First-principles data

formula	symmetry	theory	result
cubic Mg₂Sn (111)/hexagonal YSF (0001)	-	r²SCAN+rVV10	work of separation 0.89 J m⁻²; minimum atom–atom distance between film and substrate 1.91 Å; interface dipole barrier -1.01 eV
SrPtGa	#62	r2SCAN meta-GGA	ρλ product along the least favorable axis 17.1 ×10⁻¹⁶ Ω m²